| crystal | symmetry | method | result |
|---|---|---|---|
| Ag2Ga2TeSe3 | C2 | DFT (r2SCAN) | unit cell volume (16 atoms) 420.2 Å³ |
| zinc blende InP | - | DFT (PBEsol) | volume of the conventional unit cell (Z = 4) 203.1 Å³ |
| F2NaRb | P4/nmm | r²SCAN+rVV10 | unit cell volume (8 atoms) 139.7 Å³ |
| BaCdThTe4 | Ama2 | r²SCAN+rVV10 | cell volume (Z = 4) 1049 Å³ |